Computed values

We ran HSE06+D3 on AuS₂Cl (C222₁, no. 20) (+0.5% uniaxial deformation along [100]) and found that its longest distance from Au to its first shell of neighbours is 2.470 Å and its mean transverse strain is -0.218 %.